Simulation summary

According to PBE0, a beryllium divacancy (V_{Be}–V_{Be}) in wurtzite BeO (remark: v_Be–v_Be(+2) can rearrange into a lower defect; v_Be–v_Be(+1) can rearrange into a lower defect; the host may rearrange around v_Be–v_Be(+1); v_Be–v_Be can rearrange into a lower defect) has a transition level above valence band (+2/+1) of 0.56 eV. According to HSE06 hybrid DFT, a tin-on-magnesium antisite (Sn_{Mg}) in Cu2MgSnS4 (space group No. 121) (remark: further charges may be stable) has a transition level above valence band (+2/+1) of 0.48 eV, a transition level below conduction band (+2/+1) of 1.00 eV, a transition level above valence band (+1/0) of 0.69 eV and a transition level below conduction band (+1/0) of 0.79 eV. At the r2SCAN with HSE06 band edges level, a praseodymium atom occupying a magnesium lattice site (Pr_{Mg}) in low clinoenstatite MgSiO3 (atomic position 4e: 0.24, 0.01, 0.46) (remark: 4f levels left out) shows a transition level above valence band (+1/0) of 5.78 eV, a transition level below conduction band (+1/0) of 0.94 eV, a transition level above valence band (0/-1) of 5.79 eV and a transition level below conduction band (0/-1) of 0.94 eV. At the r2SCAN with HSE06 band edges level, an oxygen atom occupying an antimony lattice site (O_{Sb}) in Ti2FePtSb2 (space group No. 122) shows a transition level above valence band (+1/0) of 0.73 eV and a transition level below conduction band (+1/0) of 0.87 eV. At the r2SCAN meta-GGA level, a nitrogen–nitrogen defect pair (N_{O}–N_{O}) in ZrSiO4 (space group No. 141) shows a transition level above valence band (+1/0) of 1.73 eV and a transition level above valence band (0/-2) of 2.46 eV. According to HSE06 hybrid DFT, a nitrogen atom occupying an oxygen lattice site (N_{O}) in Y3AlO6 (space group No. 36) (site at 0 0.45 0.71, multiplicity 4, Wyckoff letter a) has a transition level above valence band (0/-1) of 2.11 eV and a transition level below conduction band (0/-1) of 3.97 eV. At the DD-RSH-CAM level, a lithium atom occupying a tin lattice site (Li_{Sn}) in β-SnS (space group No. 63) (remark: By its imaginary polar vibration the perfect crystal would distort at 0 K, and these numbers are for the undistorted form) shows a transition level above valence band (0/-1) of 0.00 eV and a transition level below conduction band (0/-1) of 0.42 eV. At the HSE06 hybrid DFT level, a chromium atom occupying a zinc lattice site (Cr_{Zn}) in chalcopyrite ZnSiAs2 shows a transition level above valence band (+1/0) of 0.12 eV, a transition level below conduction band (+1/0) of 1.65 eV, a transition level above valence band (0/-1) of 1.15 eV and a transition level below conduction band (0/-1) of 0.62 eV. At the HSE06 hybrid DFT level, Ba on Bi's site in Ba2BiTaO6 (space group C2/m) (remark: The perfect crystal gains by a distortion that a defect or a carrier set off in another calculation, so it is probably unstable at 0 K, and these numbers are for the undistorted form) shows a transition level above valence band (+1/-1) of 0.45 eV and a transition level below conduction band (+1/-1) of 3.09 eV. According to r2SCAN meta-GGA, a calcium–carbon defect pair (Ca_{Ga}–C_{O}) in β-Ga2O3 (remark: the host may rearrange around C_O–Ca_Ga(+3); C_O–Ca_Ga(+3) may not be converged; the host may rearrange around C_O–Ca_Ga(+1)) has a transition level above valence band (+3/+1) of 1.46 eV. At the r2SCAN+rVV10 with HSE06 band edges level, Li on Zn's site in MgZn2Te3 (space group Cc) (site 4a at 0.0 0.25 0.5) shows a transition level above valence band (0/-1) of 0.08 eV and a transition level below conduction band (0/-1) of 2.51 eV. According to PBE0, a vacancy–antimony defect pair (V_{Ge}–Sb_{Ge}) in rutile GeO2 (space group No. 136) (remark: the host may rearrange around Sb_Ge–v_Ge(+1); the host may rearrange around Sb_Ge–v_Ge(0)) has a transition level above valence band (+1/0) of 1.67 eV.